First-principles data

## RbYCoCl6 (C2)
r2SCAN+U+rVV10 results
unit-cell volume (18 atoms): 540.0 Å³

## HfGe5N8 (I-4)
r2SCAN+D3(BJ) results
unit-cell volume (28 atoms): 332.0 Å³

## hcp Ag (P63/mmc, No. 194)
HSE12s results
unit-cell volume (2 atoms): 35.91 Å³
volume per atom: 17.96 Å³

## LiFeO2 (C2/m, No. 12)
r2SCAN+U results
unit-cell volume (24 atoms): 215.5 Å³

## Cs2LiRhCl6 (P-3m1)
DFT (r2SCAN) results
unit-cell volume (Z = 1): 273.4 Å³

## TiRuF8 (P21/c, No. 14)
r2SCAN+U results
unit-cell volume: 261.4 Å³
number of atoms in the cell: 20

## FeCo3PtNi3 (P-4m2)
MACE-MPA-0 (machine-learned potential) results
unit-cell volume: 94.30 Å³
number of atoms in the cell: 8

## KTl3UO5 (Cm, No. 8)
DFT (r2SCAN) results
unit-cell volume (Z = 2): 393.2 Å³

## CoSn2 (I4/mcm, No. 140)
vdW-DF3-opt2 results
unit-cell volume: 218.0 Å³
number of atoms in the cell: 12

## Mg2LaAs2 (P-3m1, No. 164)
hybrid DFT (HSE06) results
unit-cell volume (Z = 1): 120.0 Å³

## O3-NaCoO2 (R-3m)
DFT (LDA) results
unit-cell volume (hexagonal axes): 106.7 Å³
number of atoms in the cell: 12
volume per atom: 8.890 Å³

## Mg2Ga (P-62m, No. 189)
DFT (r2SCAN) results
unit-cell volume: 177.7 Å³
number of formula units Z: 3
volume per atom: 19.75 Å³

## MgGe2SnO5 (P3m1, No. 156)
optB88-vdW results
unit-cell volume (9 atoms): 134.9 Å³

## FeF3 (C2/m, No. 12)
r2SCAN+U results
unit-cell volume: 87.12 Å³
number of atoms in the cell: 8

## W2O5 (Cmmm, No. 65)
rev-vdW-DF2 results
unit-cell volume (14 atoms): 182.7 Å³
volume per atom: 13.05 Å³

## Mg3VO4 (P2/c, No. 13)
r2SCAN+U results
unit-cell volume (Z = 2): 152.0 Å³
volume per atom: 9.500 Å³